Computed values

| crystal | symmetry | method | remark | result |
|---|---|---|---|---|
| cubic MoSrO3 | - | GGA-PBE | - | unit cell volume (5 atoms) 63.78 Å³ |
| LiK2As | Cmcm | r²SCAN | - | unit cell volume (16 atoms) 485.9 Å³ |
| CsSi2O3N | I212121 | r²SCAN+rVV10 | - | unit cell volume 433.4 Å³; number of formula units Z 4 |
| TlAu3NI | P3m1 | GGA-PBEsol | - | unit cell volume 158.2 Å³; number of formula units Z 1 |
| AlSc2Y3N6 | C2/m | MACE-MPA-0 (machine-learned potential) | - | unit cell volume 306.7 Å³; number of formula units Z 2 |
| ScCuRaSe3 | Cmcm | HSE | - | unit cell volume 600.5 Å³; number of formula units Z 4; volume per atom 25.02 Å³ |
| AlGaIn2Sb4 | Pmm2 | PET-OMat-S (machine-learned potential) | - | unit cell volume 265.7 Å³; number of formula units Z 1 |
| La4SnCBi | Cmcm | r²SCAN | - | unit cell volume (Z = 4) 891.0 Å³ |
| Ti2SrBaO6 | Fm-3m | GGA-PBE | - | unit cell volume 506.1 Å³; number of atoms in the cell 40 |
| Sn2LiNaI6 | R3 | PET-MAD-S 1.6 (machine-learned potential) | - | unit cell volume (hexagonal axes) 1157 Å³; number of atoms in the cell 30 |
| Ag3PtTa2 | R-3m | r²SCAN+SOC | - | unit cell volume (hexagonal axes) 308.3 Å³; number of formula units Z 3 |
| InPdV4 | Cmmm | PET-OMAD-S (machine-learned potential) | - | unit cell volume (Z = 2) 173.4 Å³ |
| α-GeSe | Pnma | GGA-PBEsol | - | unit cell volume 176.6 Å³; number of formula units Z 4 |
| SnSi7 | Cm | GFN1-xTB (tight binding) | - | unit cell volume 367.0 Å³; number of formula units Z 2 |
| W3S7Br4 | P21/m | HSE06+D3 | - | unit cell volume (28 atoms) 683.8 Å³ |
| Al4CuCo2Ru | R-3m | rSCAN | - | unit cell volume (hexagonal axes) 294.1 Å³; number of atoms in the cell 24 |
| Zn5PtY6 | Cmmm | PET-MAD-S 1.6 (machine-learned potential) | - | unit cell volume (24 atoms) 535.3 Å³ |
| Ba6Nd2YMo3O18 | C2/m | r²SCAN+U | - | unit cell volume (60 atoms) 924.0 Å³ |
| PuSr2RbBr8 | P2/m | r²SCAN+rVV10 | - | unit cell volume 454.3 Å³; number of atoms in the cell 12 |
| Sr3VAsO8 | R3m | AM05 | - | unit cell volume (hexagonal axes) 546.8 Å³; number of formula units Z 3 |
| Ni2Co7 | P-31m | r²SCAN | - | unit cell volume (9 atoms) 96.21 Å³; volume per atom 10.69 Å³ |
| SnSiO4 | I-4 | HSE | - | unit cell volume (12 atoms) 221.2 Å³ |
| Ti3Se | Cmcm | GGA-PBEsol | - | unit cell volume (16 atoms) 252.9 Å³ |
| PbGe7 | Pmm2 | optB88-vdW | - | unit cell volume (Z = 1) 213.8 Å³ |
| Cr5B2Si | I4/mcm | PET-OMat-S (machine-learned potential) | - | unit cell volume (Z = 4) 323.6 Å³ |
| Ni2GeSi | P21 | PET-OMat-S (machine-learned potential) | - | unit cell volume 98.66 Å³; number of atoms in the cell 8; volume per atom 12.33 Å³ |
| CrSBr | Pmmn | rev-vdW-DF2 | - | unit cell volume (6 atoms) 132.3 Å³; volume per atom 22.05 Å³ |
| Nb4TaS4 | I4/m | r²SCAN | - | unit cell volume (Z = 2) 310.9 Å³ |
| Bi2InSbTeSe5 | Cm | PET-OMat-S+D3(BJ) (machine-learned potential) | - | unit cell volume 566.7 Å³; number of atoms in the cell 20; volume per atom 28.33 Å³ |
| Ga3AlP4 | Cm | PET-OMAD-S (machine-learned potential) | - | unit cell volume 323.2 Å³; number of atoms in the cell 16; volume per atom 20.20 Å³ |
| Cs2H2SSe | Pm | r²SCAN | - | unit cell volume 196.8 Å³; number of atoms in the cell 6 |
| t-Se | - | GGA-PBE | doubtful | unit cell volume (3 atoms) 86.82 Å³ |